First-principles data

When RbCuUTe3 [Cmcm, no. 63] is calculated with r²SCAN+rVV10 shifted to the HSE06 gap, the theoretical E_onset − Eg is 0.43 eV, the energy at which direct absorption first reaches 10 per micrometre is 2.14 eV and the η_max of an ideal 0.5 μm thick solar cell (direct transitions only) is 17.2 %. We ran HSE06 on AgMgUS4 [Imma, no. 74] and found that its theoretical E_gap is 1.9 eV. When EuB2 [I4/mmm, no. 139] is calculated with PBEsol (remark: not the ground state), the magnetization M is 2.1 Bohr magnetons per atom. When Rb2AuH3 [C2/c, no. 15] is calculated with r2SCAN, the C46 is -1.1 GPa. We ran r2SCAN on Ba12Pd6Ag [Im-3, no. 204] and found that its N_5d(EF) of Ba in states/(eV·Ba atom) is 0.54, its N_4d(EF) of Pd in states/(eV·Pd atom) is 0.069 and its N_4d(EF) of Ag in states/(eV·Ag atom) is 0.014. We ran r2SCAN on hydrogen in an interstitial position adjacent to hydrogen in an interstitial position in tetragonal SnO and found that its E_bind (energy cost of separating the pair) for H(i)[+1] + H(i)[+1] → (H(i)–H(i))[+2] is 0.15 eV. We ran r²SCAN with HSE06 band edges on hydrogen in an interstitial position in La3Mo4O16F [P-1, no. 2] and found that its zero-phonon line for hole capture in charge state 0 is 3.83 eV, its lattice relaxation energy for hole capture by the 0 charge state is 1.45 eV, its average vibrational quantum for hole capture by a center of charge 0 is 83 meV, its lower limit of the Huang-Rhys parameter for hole capture at q = 0 is 17.5, its ΔEb (classical, nonradiative hole capture, q = 0) is 0.97 eV and its photoluminescence peak energy for radiative recombination of a valence-band hole with the defect in charge state 0 is 2.37 eV. We ran r²SCAN+rVV10 on Rb3HgCl5 [I4/mcm, no. 140] and found that its NN Hg–Cl separation is 2.49 angstrom and its NN Rb–Cl separation is 3.16 angstrom. When CsSrPuBr6 [P-31c, no. 163] is calculated with r²SCAN+U, the modulus of the Pu atomic spin moment with SO coupling is 4.65 Bohr magnetons and the total ms (with SOC) is 4.86 μB per formula unit. When NiH2I2 [C2/m, no. 12] is calculated with r²SCAN+U+rVV10 shifted to the HSE06 gap, the n at 589 nm along the indicatrix axis 3° from the crystallographic c axis is 2.10, the index of refraction at 589 nm along a principal axis tilted 39° from a is 2.34 and the refractive index for 589 nm light polarised at an angle of 39° to the b-axis is 2.38. When Cs2BaSnO4 [I-4, no. 82] is calculated with r²SCAN+rVV10, the hull distance is 100 meV per atom, the cohesive energy is 4.36 eV/atom, the mass density is 5.11 g/cm^3 and the SOC-corrected formation energy is -2.033 eV/atom. When a neutral Sb-on-Ga antisite (next to 2 As and 2 Sb) in Ga4AsSb3 [P-4m2] (32-atom cell, from the pure elements) is calculated with LDA (remark: doubtful: it includes the strain energy of another functional's geometry), the E_f is 1.5 eV.